Simulation summary

## orthorhombic Au$_2$Mg (Cmcm)
r2SCAN results
interband imaginary permittivity ε″ at 3 eV: 3.9
interband imaginary permittivity ε″ at 5 eV: 4.6

## tetragonal Ga$_4$Pt$_3$ScLa$_2$ (P$\bar{4}$m2)
r2SCAN results
interband imaginary permittivity ε″ at 0.5 eV: 57
interband imaginary permittivity ε″ at 0.75 eV: 48
interband imaginary permittivity ε″ at 1 eV: 39
interband imaginary permittivity ε″ at 1.25 eV: 23
interband imaginary permittivity ε″ at 1.5 eV: 19
interband imaginary permittivity ε″ at 2 eV: 17

## SrZn2AlGe (I4mm)
r2SCAN results
interband imaginary permittivity ε″ at 0.5 eV: 11
interband imaginary permittivity ε″ at 0.75 eV: 29
interband imaginary permittivity ε″ at 1 eV: 15
interband imaginary permittivity ε″ at 1.25 eV: 17
interband imaginary permittivity ε″ at 1.5 eV: 22
interband imaginary permittivity ε″ at 2 eV: 18

## ScCoCuGa (F-43m)
r2SCAN results
interband imaginary permittivity ε″ at 0.5 eV: 35
interband imaginary permittivity ε″ at 0.75 eV: 61
interband imaginary permittivity ε″ at 1 eV: 37
interband imaginary permittivity ε″ at 1.25 eV: 27
interband imaginary permittivity ε″ at 1.5 eV: 17
interband imaginary permittivity ε″ at 2 eV: 15

## RhIr2Al8 (Immm)
r2SCAN results
interband imaginary permittivity ε″ at 0.5 eV: 42
interband imaginary permittivity ε″ at 0.75 eV: 35
interband imaginary permittivity ε″ at 1 eV: 29
interband imaginary permittivity ε″ at 1.25 eV: 25
interband imaginary permittivity ε″ at 1.5 eV: 21
interband imaginary permittivity ε″ at 2 eV: 15

## Ta2Cr3Si (R-3m)
r2SCAN results
interband imaginary permittivity ε″ at 3 eV: 19
interband imaginary permittivity ε″ at 5 eV: 12

## Ni4Ga3Al (P4/mmm)
r2SCAN results
interband imaginary permittivity ε″ at 0.5 eV: 7.3
interband imaginary permittivity ε″ at 0.75 eV: 2.2
interband imaginary permittivity ε″ at 1 eV: 1.8
interband imaginary permittivity ε″ at 1.25 eV: 3.6
interband imaginary permittivity ε″ at 1.5 eV: 4.4
interband imaginary permittivity ε″ at 2 eV: 8.3

## tetragonal PtFe$_5$ (P4/mmm)
r2SCAN results
interband imaginary permittivity ε″ at 3 eV: 14
interband imaginary permittivity ε″ at 5 eV: 6.2